* Na3VO4 [Pmn21]: DFT-r2SCAN density 2.60 g/cm³, energy above competing phases -82 meV/atom, cohesive energy 4.75 eV/atom; vs experiment: Na3VO4 (cubic): density = 2.722 g/cm³
* CsAu3Se2 [P-3m1]: r2SCAN and r2SCAN+rVV10 electronic permittivity 6.09, ionic permittivity 2.03, refractive index 2.47, birefringence 0.318, reflectance below the gap 0.179, electronic polarisability 26.4 Å³ per formula unit